[rev-vdW-DF2] chalcopyrite copper gallium diselenide: unit cell volume = 357.0 Å³, number of atoms in the cell = 16
[PBEsol] CsSbO2 [C2/c]: unit cell volume (16 atoms) = 375.2 Å³
[PET-OMat-S (machine-learned potential)] Ta3VB4 [Pm]: unit-cell volume = 87.02 Å³, number of atoms in the cell = 8, volume per atom = 10.88 Å³
[HSE06+D3(BJ)] Ge2H2Cl4 [P21/c]: unit cell volume = 373.8 Å³, number of formula units Z = 2, volume per atom = 23.36 Å³
[PET-OMat-S (machine-learned potential)] CoNi2Pt2Pd [I-4m2]: cell volume = 318.9 Å³, number of atoms in the cell = 24
[PET-OMat-S (machine-learned potential)] TiFe2CoNi [P4mm, #99]: unit-cell volume = 123.7 Å³, number of formula units Z = 2, volume per atom = 12.37 Å³
[PBE+D3(BJ)] InGaSeTe [R3m, #160]: volume of the unit cell (hexagonal axes) = 354.6 Å³, number of formula units Z = 3, volume per atom = 29.55 Å³
[r2SCAN+rVV10] Ag2MgSiTe4 [I-4, #82]: volume of the unit cell = 491.8 Å³, number of formula units Z = 2, volume per atom = 30.74 Å³
[MACE-MPA-0+D3(BJ) (machine-learned potential)] Ga5AlSb2As4 [P1]: volume of the unit cell = 295.1 Å³, number of atoms in the cell = 12
[r2SCAN+D3(BJ)-ATM] Sr2TaO4 [I4/mmm, #139]: cell volume V = 202.3 Å³, number of formula units Z = 2
[PBEsol] Na4Br3Cl [Pm-3m, #221]: cell volume = 201.5 Å³, number of formula units Z = 1
[r2SCAN] Bi2MgSnSeS4 [P3m1, #156]: volume of the unit cell = 226.6 Å³, number of formula units Z = 1
[r2SCAN] Ca6MgGa [I4/mmm]: conventional cell volume (Z = 2) = 558.2 Å³
[PBEsol] wolframite-type scandium tantalate: cell volume V = 139.2 Å³, number of formula units Z = 2
[rev-vdW-DF2] GeSb2SeTe3 [R3m, #160]: unit cell volume (hexagonal axes) = 628.5 Å³, number of formula units Z = 3
[PET-OMat-S (machine-learned potential)] Ga2SbBi [I-42d, #122]: unit cell volume = 509.5 Å³, number of atoms in the cell = 16
[MACE-MPA-0+D3(BJ) (machine-learned potential)] MoWS4 [P-6m2]: cell volume V = 107.2 Å³, number of atoms in the cell = 6
[r2SCAN] ZrIrPdIn [F-43m, #216]: unit-cell volume = 280.3 Å³, number of atoms in the cell = 16
[rev-vdW-DF2] TiSnS4 [P-3m1]: unit-cell volume (6 atoms) = 126.2 Å³
[optB88-vdW] rock-salt tin selenide: volume of the conventional unit cell (Z = 4) = 230.1 Å³
[PBEsol] Co2Ni4Al9 [R3, #146]: unit cell volume (hexagonal axes) = 604.3 Å³, number of formula units Z = 3, volume per atom = 13.43 Å³
[SCAN] Li2ZrF6 [P-31m]: unit cell volume (9 atoms) = 97.47 Å³
[r2SCAN+rVV10] Sr4Ru2CoNiSi4 [P1, #1]: volume of the conventional unit cell = 568.3 Å³, number of atoms in the cell = 24, volume per atom = 23.68 Å³
[B1WC] Ca2CdSeO6 [R-3, #148]: conventional cell volume (hexagonal axes) = 355.5 Å³, number of formula units Z = 3
[PBEsol] germanium dioxide [I41/amd, #141]: unit cell volume = 126.2 Å³, number of atoms in the cell = 12
[r2SCAN] Yb2PtGe6 [Amm2, #38]: cell volume (Z = 2) = 362.9 Å³
[r2SCAN] Na2PdSb [F-43m, #216]: unit cell volume = 319.5 Å³, number of formula units Z = 4
[PET-MAD-S 1.6 (machine-learned potential)] Ba2SbI [P4/mmm]: cell volume V = 176.5 Å³, number of formula units Z = 1
[PBE+D3(BJ)] WHfMo2Se8 [Pmm2, #25]: unit cell volume = 247.2 Å³, number of atoms in the cell = 12, volume per atom = 20.60 Å³
[PET-OMat-S (machine-learned potential)] La2MnFeO6 [R-3, #148] (remark: not the ground state): volume of the conventional unit cell (hexagonal axes, Z = 3) = 373.4 Å³, volume per atom = 12.45 Å³
[HSE06] D019 Sc3In: cell volume = 187.7 Å³, number of atoms in the cell = 8, volume per atom = 23.46 Å³
[r2SCAN] In5AlP4Sb2 [P3m1, #156]: cell volume V (Z = 1) = 332.9 Å³